First-principles data

When CaSnTe2 (space group P4/mmm, no. 123) is calculated with PET-OMat-S (machine-learned potential), the volume of the unit cell (Z = 1) is 131.9 Å³. We ran DFT (PBEsol) on HfTi4MoN6 (space group C2/m, no. 12) and found that its volume of the unit cell (Z = 2) is 234.5 Å³. We ran r2SCAN+U on Mn2TiO5 (space group P-1, no. 2) and found that its volume of the unit cell is 169.1 Å³ and its number of formula units Z is 2. When ScGe (space group Cmcm, no. 63) is calculated with r2SCAN meta-GGA, the volume of the unit cell (8 atoms) is 152.5 Å³ and the volume per atom is 19.06 Å³. When A15 Nb3Au is calculated with r2SCAN meta-GGA, the volume of the unit cell is 141.7 Å³ and the number of formula units Z is 2. We ran HSE06 hybrid DFT on HfCoNiIn (space group F-43m) and found that its volume of the unit cell (16 atoms) is 248.9 Å³. When NiSO (space group R3m) is calculated with PBE+D3(BJ), the volume of the unit cell (hexagonal axes, Z = 3) is 117.7 Å³. When Zr2NiS4 (space group Cm, no. 8) is calculated with r2SCAN meta-GGA, the volume of the unit cell (14 atoms) is 271.0 Å³. We ran DFT (PBEsol) on TiPdCuIn (space group F-43m) and found that its volume of the unit cell (16 atoms) is 246.9 Å³. When Na2InGaS4 (space group I-4, no. 82) is calculated with MS-PBEl, the volume of the unit cell is 411.5 Å³ and the number of formula units Z is 2. We ran HSE06 hybrid DFT on Rb2AgRhF6 (space group Fm-3m, no. 225) and found that its volume of the unit cell is 676.1 Å³ and its number of formula units Z is 4. We ran r2SCAN meta-GGA on TiNb3C2N2 (space group P4/mmm, no. 123) and found that its volume of the unit cell is 85.72 Å³ and its number of formula units Z is 1. When PbGe8Si3 (space group P3m1, no. 156) is calculated with MS2, the volume of the unit cell (Z = 1) is 279.4 Å³. We ran HSEsol on Hf4IrAu (space group P4/mmm, no. 123) and found that its volume of the unit cell (Z = 1) is 115.0 Å³. We ran r2SCAN meta-GGA on SrPbGeO4 (space group P212121, no. 19) and found that its volume of the unit cell (28 atoms) is 438.5 Å³ and its volume per atom is 15.66 Å³. We ran DFT (PBE) on Cd2ZnSeTe2 (space group P3m1, no. 156) and found that its volume of the unit cell is 188.9 Å³ and its number of formula units Z is 1. When ordered Hf0.75Ti0.25Se2 (space group R-3m, no. 166) is calculated with r2SCAN+D3(BJ), the volume of the unit cell (hexagonal axes, 36 atoms) is 897.8 Å³. When Mg2Pt5Cu (space group I4/mmm) is calculated with rVV10, the volume of the unit cell is 251.1 Å³ and the number of formula units Z is 2. We ran DFT-LDA on LuScSe2BrCl (space group Pmm2, no. 25) and found that its volume of the unit cell is 153.1 Å³ and its number of atoms in the cell is 6. We ran HSE06 hybrid DFT on Ba2Sr2Ta2O9 (space group P321) and found that its volume of the unit cell (Z = 1) is 228.2 Å³. We ran vdW-DF-C09 on MnHg2Sn2 (space group Fmmm, no. 69) and found that its volume of the unit cell (20 atoms) is 444.1 Å³. We ran r2SCAN meta-GGA on CaMg2(SO4)3 (space group P63/m, no. 176) and found that its volume of the unit cell is 442.8 Å³ and its number of formula units Z is 2. We ran optPBE-vdW on Pt2CoAl (space group P4/mmm, no. 123) and found that its volume of the unit cell is 56.45 Å³ and its number of formula units Z is 1. When Hf2ZrSnS8 (space group I-42m, no. 121) is calculated with r2SCAN meta-GGA, the volume of the unit cell (24 atoms) is 498.1 Å³. We ran MACE-MPA-0 (machine-learned potential) on PdFeOTe (space group P4/nmm) (remark: doubtful: this method may have relaxed the cell to another structure than the given one) and found that its volume of the unit cell (Z = 2) is 139.6 Å³. We ran DFT (PBEsol) on A15 Ti3Ir and found that its volume of the unit cell is 121.6 Å³ and its number of atoms in the cell is 8. When Rb6Sn3Cl14 (space group P3) is calculated with r2SCAN+rVV10, the volume of the unit cell is 822.7 Å³ and the number of atoms in the cell is 23. When UAsTe (space group P4/nmm) is calculated with r2SCAN+rVV10, the volume of the unit cell (Z = 2) is 154.7 Å³ and the volume per atom is 25.78 Å³. We ran SCAN on Cs2AgSbCl6 double perovskite and found that its volume of the unit cell is 1212 Å³ and its number of atoms in the cell is 40. We ran PET-OMat-S (machine-learned potential) on PdPt4Te (space group Cm, no. 8) and found that its volume of the unit cell is 202.3 Å³, its number of atoms in the cell is 12 and its volume per atom is 16.86 Å³. When SrAu2As2 (space group P4/nmm) is calculated with PET-OMat-S (machine-learned potential), the volume of the unit cell (10 atoms) is 227.5 Å³. We ran RPBE on wolframite-type MnWO4 and found that its volume of the unit cell is 145.7 Å³ and its number of formula units Z is 2.